Calculated properties

Task: estimate the HSE06 + spin-orbit coupling result for CB electrons in ScCuGe (P-62m, #189).
Answer: absolute Seebeck coefficient S(T = 900 K) at doping level N = 1e+18 cm⁻³ -15 μV K⁻¹, absolute Seebeck coefficient S(T = 900 K) at doping level N = 1e+19 cm⁻³ -16 μV K⁻¹, absolute Seebeck coefficient S(T = 900 K) at doping level N = 1e+20 cm⁻³ -17 μV K⁻¹ and absolute Seebeck coefficient S(T = 900 K) at doping level N = 1e+21 cm⁻³ -19 μV K⁻¹

Task: estimate the HSE06 + spin-orbit coupling result for free holes in CaZn2F6 (P-31m, #162).
Answer: absolute Seebeck coefficient S(T = 900 K) at doping level N = 1e+18 cm⁻³ 866 μV K⁻¹, absolute Seebeck coefficient S(T = 900 K) at doping level N = 1e+19 cm⁻³ 668 μV K⁻¹, absolute Seebeck coefficient S(T = 900 K) at doping level N = 1e+20 cm⁻³ 469 μV K⁻¹ and absolute Seebeck coefficient S(T = 900 K) at doping level N = 1e+21 cm⁻³ 271 μV K⁻¹

Task: estimate the r²SCAN + spin-orbit coupling result for CB electrons in Ba3Ga3NbSi2O14 (P321, #150).
Answer: absolute Seebeck coefficient S(T = 900 K) at doping level N = 1e+18 cm⁻³ -741 μV K⁻¹, absolute Seebeck coefficient S(T = 900 K) at doping level N = 1e+19 cm⁻³ -543 μV K⁻¹, absolute Seebeck coefficient S(T = 900 K) at doping level N = 1e+20 cm⁻³ -345 μV K⁻¹ and absolute Seebeck coefficient S(T = 900 K) at doping level N = 1e+21 cm⁻³ -151 μV K⁻¹

Q: What does HSE06 + spin-orbit coupling give for free holes in SrAgScTe3 (P21/m, #11)?
A: The absolute Seebeck coefficient S(T = 900 K) at doping level N = 1e+18 cm⁻³ is 426 μV K⁻¹, the absolute Seebeck coefficient S(T = 900 K) at doping level N = 1e+19 cm⁻³ is 386 μV K⁻¹, the absolute Seebeck coefficient S(T = 900 K) at doping level N = 1e+20 cm⁻³ is 209 μV K⁻¹ and the absolute Seebeck coefficient S(T = 900 K) at doping level N = 1e+21 cm⁻³ is 74 μV K⁻¹.

Q: What does r²SCAN + spin-orbit coupling give for CB electrons in GeAsP (P21, #4) (remark: The undoped crystal's own electrons and holes change the coefficient by 10 μV/K or more up to 10¹⁸ per cm³ at 900 K, and the second set's often at heavier doping and lower temperature too. Those values hang on the gap, and on giving electrons and holes the same relaxation time. r2SCAN usually makes a gap too narrow. HSE06 gives these bands a gap of 1.42 eV)?
A: The absolute Seebeck coefficient S(T = 900 K) at doping level N = 1e+18 cm⁻³ is -592 μV K⁻¹, the absolute Seebeck coefficient S(T = 900 K) at doping level N = 1e+19 cm⁻³ is -408 μV K⁻¹, the absolute Seebeck coefficient S(T = 900 K) at doping level N = 1e+20 cm⁻³ is -221 μV K⁻¹ and the absolute Seebeck coefficient S(T = 900 K) at doping level N = 1e+21 cm⁻³ is -97 μV K⁻¹.

Task: estimate the HSE06 + spin-orbit coupling result for holes in ThOs4As12 (Im-3).
Answer: absolute Seebeck coefficient S(T = 900 K) at doping level N = 1e+18 cm⁻³ 247 μV K⁻¹, absolute Seebeck coefficient S(T = 900 K) at doping level N = 1e+19 cm⁻³ 306 μV K⁻¹ and absolute Seebeck coefficient S(T = 900 K) at doping level N = 1e+20 cm⁻³ 156 μV K⁻¹

Task: estimate the r²SCAN + spin-orbit coupling result for electrons in ZrTi2Ni2Pd2As4 (Pm) (remark: The undoped crystal's own electrons and holes change the coefficient by 10 μV/K or more up to 10²¹ per cm³ at 300 K, up to 10²¹ at 600 K and up to 10²¹ at 900 K, and the second set's often at heavier doping and lower temperature too. Those values, of which some even have their sign reversed, hang on the overlap, and on giving electrons and holes the same relaxation time. r2SCAN can close a real gap. HSE06 gives these bands no gap).
Answer: absolute Seebeck coefficient S(T = 900 K) at doping level N = 1e+18 cm⁻³ 3 μV K⁻¹, absolute Seebeck coefficient S(T = 900 K) at doping level N = 1e+19 cm⁻³ 2 μV K⁻¹, absolute Seebeck coefficient S(T = 900 K) at doping level N = 1e+20 cm⁻³ -1 μV K⁻¹ and absolute Seebeck coefficient S(T = 900 K) at doping level N = 1e+21 cm⁻³ -31 μV K⁻¹

Task: estimate the r²SCAN + spin-orbit coupling result for free holes in Bi2Ga4O9 (Pbam, #55).
Answer: absolute Seebeck coefficient S(T = 900 K) at doping level N = 1e+18 cm⁻³ 852 μV K⁻¹, absolute Seebeck coefficient S(T = 900 K) at doping level N = 1e+19 cm⁻³ 654 μV K⁻¹, absolute Seebeck coefficient S(T = 900 K) at doping level N = 1e+20 cm⁻³ 456 μV K⁻¹ and absolute Seebeck coefficient S(T = 900 K) at doping level N = 1e+21 cm⁻³ 256 μV K⁻¹